DFT results

Within DFT (r2SCAN), ScV2Ga4 [I4/mmm] is found to have a 3d orbital population per Sc atom (occupied states) of 1.9, a centre of gravity of the occupied Sc 3d states with respect to the Fermi energy of -1.91 eV, a 3d orbital population per V atom (occupied states) of 4.0, a centre of gravity of the occupied V 3d states with respect to the Fermi energy of -1.66 eV, a 4s orbital population per Ga atom (occupied states) of 1.1 and a centre of gravity of the occupied Ga 4s states with respect to the Fermi energy of -7.14 eV.
Within DFT (r2SCAN), Pb3Cs4F10 [I4/mmm, no. 139] is found to have a theoretical Eg (direct) of 3.42 eV and a bandgap calculated with spin–orbit coupling (SOC) of 2.43 eV.
Within r2SCAN with spin–orbit coupling, BaMgBr4 [I41/a] is found to have a SOC-corrected r2SCAN band gap of 4.98 eV.
Within DFT (r2SCAN), Zr3Hg [Pm-3n] is found to have a N(EF) with SOC of 0.73 per eV per atom.